Simulation summary

1. CuAlCl4 (space group P-42c), Si on Al's site, in the growth that favours it most: r²SCAN with HSE06 band edges formation energy E_f of the defect with charge +1 for a Fermi level at the top of the valence band 0.01 eV, formation energy E_f of the defect with charge -1 for a Fermi level at the top of the valence band 4.31 eV
2. SbO(PO4) (space group C2/c, monoclinic), n-type conduction: HSE06 + spin-orbit coupling S at carrier concentration 1e+18 cm⁻³ and T = 600 K -521 uV/K, S at carrier concentration 1e+19 cm⁻³ and T = 600 K -325 uV/K, S at carrier concentration 1e+20 cm⁻³ and T = 600 K -146 uV/K, S at carrier concentration 1e+21 cm⁻³ and T = 600 K -43 uV/K
3. Li6YLuAs4 (space group C2/m), +3% biaxial strain in the (100) plane, other dimensions held: HSE06 hybrid DFT calculated Eg 0.7 eV
4. K3Na2LiTeO6 (space group Cc): r2SCAN meta-GGA K0 61 GPa